SiO2(101) (I-42d)/foordite SnNb2O6(001) heterointerface; r2SCAN+rVV10 with HSE06 band edges; VBO (SiO2 − SnNb2O6) -2.92 eV; CBO (SiO2 − SnNb2O6) 2.43 eV
Fm-3m CaO(100) on R-3m RbLuO2(0001); r2SCAN+rVV10 with HSE06 band edges; VBO (CaO − RbLuO2) -3.03 eV; CBO (CaO − RbLuO2) -2.89 eV
wurtzite-stannite Cu2MgSiSe4(010)/enargite-type Cu3PSe4(010) heterointerface; r2SCAN+rVV10 with HSE06 band edges; VBO (Cu2MgSiSe4 − Cu3PSe4) -0.435 eV; CBO (Cu2MgSiSe4 − Cu3PSe4) 0.610 eV
orthorhombic BiInO3(100)/cubic GaAs(110) heterointerface; r2SCAN+rVV10 with HSE06 band edges; VBO (BiInO3 − GaAs) -1.95 eV
orthorhombic ScAlN2(110) [wurtzite (10-10)]/cubic SiC2N4(110) heterointerface; r2SCAN+rVV10 with HSE06 band edges; VBO (ScAlN2 − SiC2N4) 0.94 eV; CBO (ScAlN2 − SiC2N4) -0.41 eV
orthorhombic SrZnO2(001)/cubic MgAl2O4(111) heterointerface; r2SCAN+rVV10 with HSE06 band edges; VBO (SrZnO2 − MgAl2O4) 1.49 eV; CBO (SrZnO2 − MgAl2O4) -1.93 eV
P63mc GaN(10-10) on R-3m RbNdS2(10-11); r2SCAN+rVV10 with HSE06 band edges (remark: 4f levels left out); VBO (GaN − RbNdS2) 0.0690 eV; CBO (GaN − RbNdS2) 0.193 eV
SiO2(110) (I-42d)/orthorhombic SiSe2(110) heterointerface; r2SCAN+rVV10 with HSE06 band edges; VBO (SiO2 − SiSe2) -4.52 eV; CBO (SiO2 − SiSe2) 0.654 eV
Pnnm PtO2(110) on P63cm YInO3(10-10); r2SCAN+rVV10 with HSE06 band edges; VBO (PtO2 − YInO3) 0.839 eV; CBO (PtO2 − YInO3) -0.622 eV
hexagonal MoS2(0001)/cubic BaS(100) heterointerface; r2SCAN+rVV10 with HSE06 band edges; VBO (MoS2 − BaS) -0.177 eV; CBO (MoS2 − BaS) -1.80 eV
Pnma GdAlO3(100) on Pnma Sr3SiO(100); r2SCAN+rVV10 with HSE06 band edges (remark: 4f levels left out); VBO (GdAlO3 − Sr3SiO) -5.00 eV; CBO (GdAlO3 − Sr3SiO) 1.16 eV
hexagonal PbI2(0001) [4H polytype]/trigonal La2O3(0001) heterointerface; r2SCAN+rVV10 with HSE06 band edges; VBO (PbI2 − La2O3) -0.190 eV; CBO (PbI2 − La2O3) -3.27 eV
rhombohedral KErS2(10-14)/cubic GaAs(110) heterointerface; r2SCAN+rVV10 with HSE06 band edges (remark: 4f levels left out); VBO (KErS2 − GaAs) -1.49 eV; CBO (KErS2 − GaAs) 0.403 eV
Fd-3m ZnFe2O4(100) on Fd-3m ZnGa2O4(100); r2SCAN+rVV10 with HSE06 band edges; VBO (ZnFe2O4 − ZnGa2O4) 1.12 eV; CBO (ZnFe2O4 − ZnGa2O4) -0.407 eV
monoclinic ZnV2O6(10-1)/hexagonal Mg3BN3(10-12) heterointerface; r2SCAN+rVV10 with HSE06 band edges; VBO (ZnV2O6 − Mg3BN3) -2.37 eV; CBO (ZnV2O6 − Mg3BN3) -1.37 eV
half-Heusler YNiSb(110)/tetragonal CuInS2(110) heterointerface; r2SCAN+rVV10 with HSE06 band edges; VBO (YNiSb − CuInS2) 0.749 eV; CBO (YNiSb − CuInS2) -0.0389 eV
tetragonal CuInS2(110)/cubic LaAlO3(110) heterointerface; r2SCAN+rVV10 with HSE06 band edges; VBO (CuInS2 − LaAlO3) 2.31 eV; CBO (CuInS2 − LaAlO3) -1.37 eV
tetragonal CuAlS2(110)/pyrochlore La2Zr2O7(110) heterointerface; r2SCAN+rVV10 with HSE06 band edges; VBO (CuAlS2 − La2Zr2O7) 1.77 eV; CBO (CuAlS2 − La2Zr2O7) -0.64 eV
P63/mmc WS2(0001) on P4mm BaTiO3(100); r2SCAN+rVV10 with HSE06 band edges; VBO (WS2 − BaTiO3) 1.61 eV; CBO (WS2 − BaTiO3) -0.167 eV
tetragonal PbClF(001)/orthorhombic Sb2S3(100) heterointerface; r2SCAN+rVV10 with HSE06 band edges; VBO (PbClF − Sb2S3) -2.36 eV; CBO (PbClF − Sb2S3) 0.146 eV
cubic AlSb(110)/tetragonal ZnGeP2(110) heterointerface; r2SCAN+rVV10 with HSE06 band edges; VBO (AlSb − ZnGeP2) 0.10 eV; CBO (AlSb − ZnGeP2) -0.22 eV
TiO2(100) (P42/mnm)/monoclinic In2Ge2O7(110) heterointerface; r2SCAN+rVV10 with HSE06 band edges; VBO (TiO2 − In2Ge2O7) 0.780 eV; CBO (TiO2 − In2Ge2O7) 0.277 eV
Pnma Sb2S3(100) on R-3m Bi2GeTe4(0001); r2SCAN+rVV10 with HSE06 band edges; VBO (Sb2S3 − Bi2GeTe4) -0.534 eV
tetragonal SrS2(001)/cubic BeSe(110) heterointerface; r2SCAN+rVV10 with HSE06 band edges; VBO (SrS2 − BeSe) 0.17 eV; CBO (SrS2 − BeSe) -0.79 eV
triclinic HfZrO4(001) [baddeleyite (001)]/tetragonal HfO2(001) heterointerface; r2SCAN+rVV10 with HSE06 band edges; VBO (HfZrO4 − HfO2) 0.33 eV; CBO (HfZrO4 − HfO2) -0.61 eV
cubic CdS(110)/orthorhombic MgTe2O5(001) heterointerface; r2SCAN+rVV10 with HSE06 band edges; VBO (CdS − MgTe2O5) -0.61 eV; CBO (CdS − MgTe2O5) -1.77 eV
tetragonal Ca3BN3(110)/tetragonal CaMoO4(001) heterointerface; r2SCAN+rVV10 with HSE06 band edges; VBO (Ca3BN3 − CaMoO4) 4.05 eV; CBO (Ca3BN3 − CaMoO4) 0.525 eV
Pnma MoO3(100) on F-43m ScNiSb(100); r2SCAN+rVV10 with HSE06 band edges; VBO (MoO3 − ScNiSb) -2.79 eV; CBO (MoO3 − ScNiSb) 0.0513 eV
orthorhombic CsS(101)/cubic LiBr(100) heterointerface; r2SCAN+rVV10 with HSE06 band edges; VBO (CsS − LiBr) 1.81 eV; CBO (CsS − LiBr) -1.62 eV
trigonal HfS2(0001)/tetragonal AgAlS2(110) heterointerface; r2SCAN+rVV10 with HSE06 band edges; VBO (HfS2 − AgAlS2) 0.0142 eV; CBO (HfS2 − AgAlS2) -1.33 eV
Cmcm BaZnOS(011) on R-3m KDyS2(0001); r2SCAN+rVV10 with HSE06 band edges (remark: 4f levels left out); VBO (BaZnOS − KDyS2) -0.46 eV; CBO (BaZnOS − KDyS2) -0.24 eV
cubic NaCl(100)/cubic CaF2(111) heterointerface; r2SCAN+rVV10 with HSE06 band edges; VBO (NaCl − CaF2) 2.46 eV; CBO (NaCl − CaF2) -0.35 eV